Q: What does r2SCAN+D4 give for Ge5As2Te8 [P-3m1]?
A: The E_f(V_Te) at the surface is 1.05 eV.